{"formula": "Ba₇Nb₄O₂₁Ti₂", "sg": "R-3m, no. 166", "case": "at 600 K", "xc": "r²SCAN", "lattice thermal conductivity within one 100 nm grain (a) [W/(m K)]": 1.9, "lattice thermal conductivity within one 100 nm grain (b) [W/(m K)]": 1.9, "lattice thermal conductivity within one 100 nm grain (c) [W/(m K)]": 1.4}
{"formula": "CaIn2P2", "sg": "P63/mmc", "case": "at 600 K", "xc": "r²SCAN", "lattice thermal conductivity within one 100 nm grain (a) [W/(m K)]": 2.1, "lattice thermal conductivity within one 100 nm grain (b) [W/(m K)]": 2.1, "lattice thermal conductivity within one 100 nm grain (c) [W/(m K)]": 1.5}
{"formula": "Ca₅Ga₂N₄", "sg": "Cmce, no. 64", "case": "at 300 K", "xc": "r²SCAN", "remark": "metallic, and in good metals electrons carry most of the heat; the lattice part leaves out scattering by electrons, so may be too high", "lattice thermal conductivity within one 100 nm grain (a) [W/(m K)]": 3.3, "lattice thermal conductivity within one 100 nm grain (b) [W/(m K)]": 3.4, "lattice thermal conductivity within one 100 nm grain (c) [W/(m K)]": 2.7}
{"formula": "AgGaTe₃Zn", "sg": "Cm, no. 8", "case": "at 300 K", "xc": "r2SCAN+rVV10", "lattice thermal conductivity within one 100 nm grain (a) [W/(m K)]": 1.3, "lattice thermal conductivity within one 100 nm grain (b) [W/(m K)]": 2.3, "lattice thermal conductivity within one 100 nm grain (c) [W/(m K)]": 1.3}
{"formula": "BaFeO₈Se₂", "sg": "P-1, no. 2", "case": "at 600 K", "xc": "r2SCAN+U", "lattice thermal conductivity within one 100 nm grain (a) [W/(m K)]": 1.3, "lattice thermal conductivity within one 100 nm grain (b) [W/(m K)]": 1.3, "lattice thermal conductivity within one 100 nm grain (c) [W/(m K)]": 0.93}
{"formula": "AgS2", "sg": "C2/m", "case": "at 600 K", "xc": "r2SCAN+rVV10", "lattice thermal conductivity within one 100 nm grain (a) [W/(m K)]": 0.85, "lattice thermal conductivity within one 100 nm grain (b) [W/(m K)]": 2.6, "lattice thermal conductivity within one 100 nm grain (c) [W/(m K)]": 0.53}
{"formula": "Al₁₀MgO₁₆", "sg": "R3m, no. 160", "case": "at 300 K", "xc": "r²SCAN", "lattice thermal conductivity within one 100 nm grain (a) [W/(m K)]": 15, "lattice thermal conductivity within one 100 nm grain (b) [W/(m K)]": 15, "lattice thermal conductivity within one 100 nm grain (c) [W/(m K)]": 9.7}
{"formula": "Cs₂F₆GaNa", "sg": "R-3m, no. 166", "case": "at 300 K", "xc": "r²SCAN", "lattice thermal conductivity within one 100 nm grain (a) [W/(m K)]": 1.0, "lattice thermal conductivity within one 100 nm grain (b) [W/(m K)]": 1.0, "lattice thermal conductivity within one 100 nm grain (c) [W/(m K)]": 0.89}